compound	space group	theory	unit cell volume [Å³]	number of formula units Z
trigonal Ba-Ag-Au compound Ba2AgAu	P3m1, No. 156	rSCAN	177.7	1